## ZrTa5C6 in P-3m1
DFT (PBEsol) results
lowest optical-branch frequency at the BZ center (negative for an imaginary mode): 81.39 cm^-1
phonon-limited basal-plane resistivity at 300 K: 19.27 uOhm cm
phonon resistivity ρph parallel to c at T = 300 K: 20.37 uOhm cm
electron-phonon coupling constant λ: 0.674
electron mean free path at 300 K: 4.962 nm

## BaCa2SeO6 in R-3, +1% biaxial strain in the (0001) plane
PET-OMat-S (machine-learned potential) results
lowest optical-branch frequency at the BZ center (negative for an imaginary mode): 43.49 cm^-1

## NaCuHgSnS4 in I-4
DFT (PBEsol) results
lowest optical-branch frequency at the BZ center (negative for an imaginary mode): 41.62 cm^-1

## titanium(III) fluoride in Pm-3m
r2SCAN meta-GGA results
lowest optical-branch frequency at the BZ center (negative for an imaginary mode): 194.3 cm^-1

## CuSnBi in P63mc, at 2 GPa
r2SCAN meta-GGA results
lowest optical-branch frequency at the BZ center (negative for an imaginary mode): 32.93 cm^-1

## ordered In0.6Ga0.2Al0.2P in Cm
PET-OMat-S+D3(BJ) (machine-learned potential) results
lowest optical-branch frequency at the BZ center (negative for an imaginary mode): 56.63 cm^-1

## Al5Ge in Cmmm
SG4 results
lowest optical-branch frequency at the BZ center (negative for an imaginary mode): 68.47 cm^-1

## NaMgBiI6 in P312
MACE-MPA-0 (machine-learned potential) results
lowest optical-branch frequency at the BZ center (negative for an imaginary mode): 29.34 cm^-1

## zinc silicon nitride in R3m
DFT (PBEsol) results
lowest optical-branch frequency at the BZ center (negative for an imaginary mode): 164.0 cm^-1

## 2H-chromium disulfide, +1.8% shear strain between [11-20] and [0001]
rVV10 results
lowest optical-branch frequency at the BZ center (negative for an imaginary mode): 23.56 cm^-1

## KTlGeCl6 in F-43m, on the lattice of CsKGeCl6
PET-OMat-S (machine-learned potential) results
lowest optical-branch frequency at the BZ center (negative for an imaginary mode): -33.94 cm^-1

## Mn8FeCoZn2 in I4/mmm
PET-OMat-S (machine-learned potential) results
remark: not the ground state
lowest optical-branch frequency at the BZ center (negative for an imaginary mode): 91.28 cm^-1